Calculated properties

DFT (PBEsol) run on BaCa2O6Sr3 (#12) (remark: doubtful: the cell and its end members may not have kept one structure) finished: energy of mixing from SrCaO2 and BaSrO2 in the P4/mmm structure = 2.173 meV/atom